First-principles data

1. Ni-Sn compound Ni7Sn (P-6m2, hexagonal), (0001) in-plane biaxial strain of -2.4%: r²SCAN calculated VBM–CBM gap 0.00 eV
2. In5Al2As3Sb4 (R3m, rhombohedral): PET-OMAD-S (machine-learned potential) bulk elastic modulus 47 GPa
3. Ti-V-Ga compound Ti3VGa2 (P-3m1, trigonal): r²SCAN calculated VBM–CBM gap 0.00 eV
4. CrNi4Pt7 (P-1): r²SCAN density of electronic states at εF 0.95 per eV per atom
5. C6H14Cl4CoP2 (P21/c, monoclinic): SevenNet-0+D3(BJ) (machine-learned potential) heat of formation -0.37 eV atom⁻¹
6. La2AsS (R-3m, rhombohedral): r2SCAN+rVV10 lanthanum 5d density of states at the Fermi energy per eV per lanthanum atom 0.53, lanthanum 4f density of states at the Fermi energy per eV per lanthanum atom 0.099, arsenic 4s density of states at the Fermi energy per eV per arsenic atom 0.001, arsenic 4p density of states at the Fermi energy per eV per arsenic atom 0.075, sulfur 3p density of states at the Fermi energy per eV per sulfur atom 0.049
7. Cu-Au-Ag-Zn compound Cu3AuAg2Zn8 (Pm, monoclinic): r²SCAN (remark: doubtful: the cell's symmetry or starting geometry may have kept it from a lower structure) lattice parameter a 7.101 Å, lattice constant b 4.227 Å, c 7.412 Å, calculated density 8.957 g/cm^3, mean nearest-neighbor separation 2.481 Å, shortest bond length from Zn to its first coordination sphere 2.428 Å
8. Y3PtZn3Ge2 (yttrium platinum zinc germanide) (P-62m, hexagonal): r²SCAN electric field gradient Vzz at Ge -9.00 ×10²¹ V/m², Ge-site field-gradient asymmetry parameter 0.00, magnitude of CQ(Ge) 42.7 MHz, position of the highest-frequency peak in the germanium NQR spectrum 7.11 MHz
9. ZnNb2Se4 (zinc niobium selenide) (C2/m, monoclinic): r²SCAN average volume per atom 20.2 Å^3/atom
10. NiAs-type TiSb (P63/mmc): r²SCAN titanium 3d density of states at the Fermi energy per eV per titanium atom 1.45, antimony 5s density of states at the Fermi energy per eV per antimony atom 0.001, antimony 5p density of states at the Fermi energy per eV per antimony atom 0.036
11. NaAg3HfTe4 (P-43m), +2.4% uniaxial strain along [001], other dimensions held: GGA-PBEsol CBM effective mass 0.46 m0
12. RbNa5As2 (Immm), (010) surface, 8.9 Å film: r²SCAN surface electron affinity χ 2.12 eV
13. Hf10NiSnSb4 (hafnium nickel tin antimonide) (I422, tetragonal): r²SCAN Fermi-level density of states g(EF) in the presence of SOC 0.61 per eV per atom
14. Pd-Pt-Zn compound Pd5PtZn6 (Immm, orthorhombic): r²SCAN Fermi-level density of states g(EF) in the presence of SOC 0.31 per eV per atom
15. L21 Ni2VGa: r²SCAN (remark: metallic, and in good metals electrons carry most of the heat) ratio of bulk modulus to shear modulus 4.34, compressional wave velocity 5.68 km/s, shear-wave speed cs 2.38 km/s, mean sound velocity vm 2.70 km/s, θD 352 K, κph,min 1.1 W/mK
16. film of TiAl3 (001) on Bi2Te3 (0001): r2SCAN+rVV10 (remark: this method failed a lab check: work of separation) work of separation W_sep 1.38 J/m2
17. Ti-Cu-Al compound TiCuAl2 (P4/mmm, tetragonal): r²SCAN magnitude of CQ(Cu) 18.5 MHz, position of the highest-frequency peak in the copper NQR spectrum 9.27 MHz, electric field gradient Vzz at Al 2.24 ×10²¹ V/m², Al-site field-gradient asymmetry parameter 0.03, magnitude of CQ(Al) 7.94 MHz, position of the highest-frequency peak in the aluminum NQR spectrum 2.38 MHz
18. Tb4Mn3GeO14 (R-3m, rhombohedral): HSE (remark: 4f levels left out) calculated direct band gap 3.04 eV, calculated energy gap including spin-orbit interaction 2.94 eV
19. Na2Mg2FeH8 (sodium magnesium iron hydride) (Pbam, orthorhombic), for T = 300 K: r²SCAN phonon frequency below which 50% of the heat is carried for a grain size of 100 nm 93 cm-1, phonon frequency below which 90% of the heat is carried for a grain size of 100 nm 261 cm-1
20. Ba2InGaO5 (Cm), +1% biaxial strain in the (001) plane, other dimensions held: GGA-PBEsol CBM effective mass 0.31 m0
21. Ba3CoO5 (barium cobalt oxide) (I4/mcm, tetragonal): HSE high-frequency dielectric constant ε∞ 4.24, optical refractive index 2.06, optical birefringence 0.077, normal-incidence reflectivity from ε∞ 0.120, αe 19.2 Å³ per formula unit
22. AgPt2Se3 (silver platinum selenide) (P-3m1, trigonal): r²SCAN in-plane (ab) hole effective mass 0.95 m0, c-axis hole mass mh,c 1.1 m0
23. Sr2Ta5O9 (strontium tantalum oxide) (P4/mmm, tetragonal): G₀W₀@r2SCAN G0W0 band narrowing at the Fermi level (r2SCAN starting point) 0.00 %, G0W0 occupied bandwidth (r2SCAN starting point) 10.47 eV, G_0W_0(r²SCAN) QP spectral weight Z at the Fermi energy 0.669
24. Al(NO3)2F (P21/c, monoclinic): r2SCAN+rVV10 average volume per atom 11.7 Å^3/atom
25. Ca-Y-Au compound CaYAu6 (C2/m, monoclinic): r²SCAN color coordinate L* 84, a* coordinate in CIELAB color space 4, CIELAB b* 18, C* 19
26. Li4Cu3Mn3Sb2O16 (Cm): r²SCAN average volume per atom 10.1 Å^3/atom
27. BaCo(SO4)2 (P-1, triclinic): r2SCAN+U ratio of bulk modulus to shear modulus 1.92, compressional wave velocity 4.85 km/s, shear-wave speed cs 2.69 km/s, mean sound velocity vm 3.00 km/s, θD 371 K, κph,min 0.98 W/mK
28. Sr-Mg-Co-Ga compound SrMg2CoGa (P4/mmm, tetragonal): r²SCAN highest spin moment in any atom-centred sphere 1.16 μ_B
29. Sc3AsS2 (P-3m1, trigonal): GGA-PBEsol ρλ perpendicular to the c-axis 11.89 10⁻¹⁶ Ω m², product of resistivity and electron mean free path along the c direction 16.91 10⁻¹⁶ Ω m², isotropic Poisson ratio (VRH) 0.255, polycrystalline P-wave velocity 6.576 km/s, S-wave velocity of the polycrystalline material 3.772 km/s, θD from elastic constants 476.5 K
30. Mg2NbO3 (magnesium niobium oxide) (P-3m1, trigonal), using the Mg2VO3 cell parameters: r²SCAN calculated VBM–CBM gap 0.00 eV
31. Ca2CdBiSb (calcium cadmium bismuth antimonide) (Cmc21, orthorhombic): HSE calculated VBM–CBM gap 0.57 eV
32. PdCu6Ge2 (palladium copper germanide) (Immm, orthorhombic): r²SCAN plasma energy 5.42 eV, square root of the mean-square Fermi velocity 7.98 ×10⁵ m/s, resistivity–mean free path product (ρλ) 14.3 ×10⁻¹⁶ Ω m², minimum unscreened plasma frequency 3.42 eV, largest principal plasma frequency 7.21 eV, ρλ product along the best axis 8.66 ×10⁻¹⁶ Ω m²